{"formula": "TaNiTe2", "sg": "No. 53", "xc": "r2SCAN+D3(BJ)", "conventional cell volume (16 atoms) [Å³]": 359.2, "volume per atom [Å³]": 22.45}
{"formula": "Y2NiGe", "sg": "No. 11", "xc": "r2SCAN", "conventional cell volume [Å³]": 173.8, "number of atoms in the cell": 8}
{"formula": "Zr3Ru3V2Si", "sg": "No. 174", "xc": "PBE", "unit-cell volume [Å³]": 149.5, "number of atoms in the cell": 9, "volume per atom [Å³]": 16.61}
{"formula": "RuGa3", "sg": "P42/mnm", "xc": "PBEsol", "volume of the unit cell (Z = 4) [Å³]": 277.7}
{"formula": "Sr2BiCmO6", "sg": "P21/c", "xc": "r2SCAN", "volume of the unit cell (20 atoms) [Å³]": 308.6, "volume per atom [Å³]": 15.43}
{"formula": "TaAsP", "sg": "No. 8", "xc": "r2SCAN+SOC", "unit-cell volume [Å³]": 203.7, "number of atoms in the cell": 12}
{"formula": "Au2AgIn", "sg": "I4/mmm", "xc": "MS1", "unit cell volume (8 atoms) [Å³]": 142.7, "volume per atom [Å³]": 17.84}
{"formula": "TaNb3In10", "sg": "Amm2", "xc": "r2SCAN", "unit cell volume (28 atoms) [Å³]": 605.1}
{"formula": "Li4NCl", "sg": "R-3m", "xc": "HSE06", "unit cell volume (hexagonal axes, 18 atoms) [Å³]": 223.4}
{"formula": "TiFeGe", "sg": "No. 46", "xc": "PBE", "unit-cell volume (36 atoms) [Å³]": 495.4}
{"formula": "RbNa4I5", "sg": "No. 12", "xc": "r2SCAN+rVV10", "volume of the unit cell [Å³]": 716.0, "number of formula units Z": 2}
{"formula": "WMoS3Se", "sg": "No. 156", "xc": "rev-vdW-DF2", "cell volume [Å³]": 111.2, "number of atoms in the cell": 6}